[HSEsol] LaTiO3 (Imma): unit cell volume = 236.0 Å³, number of formula units Z = 4
[PBEsol] orthorhombic PtIrGeSi (Pmn2_1): unit cell volume (Z = 2) = 120.7 Å³
[r2SCAN] tetragonal Tb5GeSi2 (I4/mcm): unit cell volume (Z = 4) = 780.5 Å³
[HSE06] rhombohedral PbNiF6 (R-3): unit cell volume (hexagonal axes) = 346.8 Å³, number of formula units Z = 3, volume per atom = 14.45 Å³
[r2SCAN] Ta7Ni (I4/mmm): unit cell volume (16 atoms) = 274.7 Å³, volume per atom = 17.17 Å³
[r2SCAN-L] Hf3C2N (I4/mmm): unit cell volume = 146.1 Å³, number of formula units Z = 2
[r2SCAN] monoclinic PdZnAg2F6 (P2_1/c): unit cell volume = 268.2 Å³, number of atoms in the cell = 20, volume per atom = 13.41 Å³
[PET-OMat-S (machine-learned potential)] SnSi2Ge3 (Cm): unit cell volume (12 atoms) = 291.0 Å³
[r2SCAN] Ba4Ru4AsP3 (I4mm): unit cell volume = 669.3 Å³, number of atoms in the cell = 24
[r2SCANh] orthorhombic BaBr2: unit cell volume = 414.8 Å³, number of formula units Z = 4
[r2SCAN] monoclinic AlCu2Ti (P2/m): unit cell volume (Z = 1) = 55.74 Å³
[rev-vdW-DF2] rutile TiO2 (P4_2/mnm): unit cell volume (6 atoms) = 63.06 Å³
[r2SCAN] perovskite TiSmO3: unit cell volume = 238.6 Å³, number of formula units Z = 4, volume per atom = 11.93 Å³
[PET-OMat-S (machine-learned potential)] trigonal MoZrHf2N4 (P3m1): unit cell volume = 94.23 Å³, number of formula units Z = 1
[PBEsol] Pd5Au3 (Cmmm): unit cell volume (16 atoms) = 246.8 Å³, volume per atom = 15.43 Å³
[MACE-MPA-0 (machine-learned potential)] Hf2GaN (R-3m): unit cell volume (hexagonal axes, 12 atoms) = 185.5 Å³
[PET-MAD-S 1.6+D3(BJ) (machine-learned potential)] monoclinic TiNa2RbCsTe4 (P2): unit cell volume = 358.0 Å³, number of atoms in the cell = 9, volume per atom = 39.77 Å³
[HSE06+D3] hexagonal InSe (P-6m2): unit cell volume (4 atoms) = 122.8 Å³
[PBE] Sc2InAl3N6 (P3m1): unit cell volume = 153.6 Å³, number of formula units Z = 1
[PET-OMat-S (machine-learned potential)] Ag2In5 (C2/m): unit cell volume (14 atoms) = 337.1 Å³, volume per atom = 24.08 Å³
[PBEsol] SrNi2Ge (Pmmn): unit cell volume = 149.6 Å³, number of atoms in the cell = 8
[r2SCAN] tetragonal InCuAu2 (I-4m2): unit cell volume (Z = 2) = 135.4 Å³
[PET-OMAD-S (machine-learned potential)] Ti2Rh2AsP (P-4m2): unit cell volume = 95.66 Å³, number of formula units Z = 1, volume per atom = 15.94 Å³
[revTPSS] BaZnOS (Cmcm): unit cell volume (16 atoms) = 309.9 Å³
[r2SCAN] monoclinic Ta6C5 (C2/m): unit cell volume (Z = 2) = 263.3 Å³
[r2SCAN] monoclinic Zr(C2O4)(OH)2 (C2/c): unit cell volume = 447.9 Å³, number of atoms in the cell = 44
[PBEsol] LiAgIn2Se2S2 (C2): unit cell volume = 395.3 Å³, number of formula units Z = 2
[r2SCAN+D3(BJ)] orthorhombic Tl2O2FI (Pmm2): unit cell volume = 119.4 Å³, number of atoms in the cell = 6, volume per atom = 19.90 Å³
[HSE06] Al5Y3O12 garnet: unit cell volume = 1726 Å³, number of atoms in the cell = 160, volume per atom = 10.79 Å³
[vdW-DF2] antiperovskite Ca3SnO (Pm-3m): unit cell volume (5 atoms) = 117.5 Å³
[r2SCAN] tetragonal HgPd12Hf3 (P4/mmm): unit cell volume (16 atoms) = 254.4 Å³
[SevenNet-0 (machine-learned potential)] ZrMoN2 (P-6m2): unit cell volume = 43.19 Å³, number of atoms in the cell = 4